First-principles data

[r2SCAN] CaIrSi (P4/nmm, no. 129): interband contribution to ε2 at 3 eV = 7.7, interband contribution to ε2 at 5 eV = 6.6
[r²SCAN+U] AmCaCrO4 (P-1, no. 2): electron effective mass at 2° from the b axis = 9.6 m0
[r2SCAN] CuDy3Se7Sn (P6_3, no. 173), T/K = 600: intragrain lattice thermal conductivity along a for a grain size of 100 nm = 0.39 W/m-K, b-axis lattice thermal conductivity of a single 100 nm grain = 0.39 W/m-K, phonon thermal conductivity in the c direction inside one 100 nm grain = 0.42 W/m-K
[r²SCAN+U] Mn2SiO5 (P-1): bulk elastic modulus = 134 GPa